Cr(110) on a GaPO4(01−12) substrate was studied in r2SCAN+rVV10 (remark: this method failed a lab check: a work of adhesion's change between two substrates), where its separation work equals 2.12 J/m2, its work of adhesion (capped at twice the metal surface energy) equals 2.12 J/m2 and its Young–Dupré contact angle equals 109 °.

Within r2SCAN+rVV10, Cmcm ZrSi2(010) on P21/c SrNb2O6(010) (remark: this method failed a lab check: work of separation) is found to have an ideal work of separation (W_sep) of 1.69 J/m2.